First-principles data

compound	symmetry	theory	shear modulus G [GPa]	Young's modulus of elasticity [GPa]	Poisson ratio	crystal density [g cm⁻³]	bulk modulus [GPa]	universal anisotropy index (5G_V/G$_R$ + K$_V$/K$_R$ − 6)
NiGaAl$_4$	I4$_1$/amd, no. 141	DFT (r2SCAN)	63.4	157	0.24	4.00	101	0.33